Simulation summary

DyFeB$_{4}$ (space group Cmmm, no. 65) was studied in r2SCAN, harmonic, at constant volume, where its harmonic heat capacity C$_{V}$ at 298 K (r2SCAN) equals 97.2 J/(mol K).
Within r2SCAN, Mo$_{2}$Rh$_{3}$Ir$_{3}$ (space group Amm2, no. 38) is found to have an energy above the convex hull of 0.0 meV per atom, an E$_{coh}$ of 6.44 eV atom⁻¹, a density of states at the Fermi level of 0.67 per eV per atom, a bare linear specific-heat coefficient γ$_{b}$ of 12.72 mJ/(mol K²), a density of 15.76 g cm⁻³ and a ΔE$_{f}$ with SOC of -0.323 eV atom⁻¹.
Within r2SCAN, HfTi2N (space group Cmmm) is found to have a V(300 K) of 14.94 A^3/atom, a density at room temperature of 8.01 g cm⁻³, a static bulk modulus of 157 GPa, a bulk modulus of elasticity at 0 K of 155 GPa, a bulk modulus of elasticity at room temperature of 153 GPa and a heat capacity at constant pressure (T = 300 K) of 84.4 J/(mol K).
InGa$_{2}$N$_{3}$ (space group Cmc2$_{1}$, no. 36) was studied in r2SCAN, where its isochoric heat capacity C$_{V}$ at T = 50 K equals 16.2 J/(mol K), its isochoric heat capacity C$_{V}$ at T = 100 K equals 44.4 J/(mol K), its isochoric heat capacity C$_{V}$ at T = 200 K equals 84.0 J/(mol K), its isochoric heat capacity C$_{V}$ at T = 298 K equals 109.2 J/(mol K), its isochoric heat capacity C$_{V}$ at T = 600 K equals 136.8 J/(mol K) and its isochoric heat capacity C$_{V}$ at T = 1000 K equals 144.6 J/(mol K).
Zr$_{3}$SiO$_{8}$ (space group I$\bar{4}$2m, no. 121) was studied in a learned potential, harmonic, on a structure that the potential relaxed and DFT didn't, where its upper edge divided by lower edge of the lowest-frequency gap in the phonon spectrum computed with a machine-learning force field (1 without a gap) equals 1.03, its vibrational zero-point energy calculated with a machine learning force field equals 80.7 meV per atom and its vibrational entropy at 298 K from a machine-learning potential equals 184 J/(mol K).
BaNiSn3 (space group Pmn21) was studied in r2SCAN, where its energy above the convex hull equals 96 meV per atom, its E$_{coh}$ equals 3.70 eV atom⁻¹, its density of states at the Fermi level equals 0.28 per eV per atom, its bare linear specific-heat coefficient γ$_{b}$ equals 3.25 mJ/(mol K²), its density equals 6.73 g cm⁻³ and its ΔE$_{f}$ with SOC equals -0.406 eV atom⁻¹.
Within r2SCAN, Sc$_{6}$Rh$_{2}$Al (space group Immm, no. 71) is found to have an energy above the convex hull of 18 meV per atom, an E$_{coh}$ of 4.90 eV atom⁻¹, a density of states at the Fermi level of 0.95 per eV per atom, a bare linear specific-heat coefficient γ$_{b}$ of 20.16 mJ/(mol K²) and a density of 4.48 g cm⁻³.
Co$_{2}$HfSi$_{2}$ (space group I4/mmm, no. 139) ((110)-plane biaxial strain: -2%) was studied in PBEsol+DMFT, where its electronic heat capacity coefficient equals 8.425 mJ/(mol K²).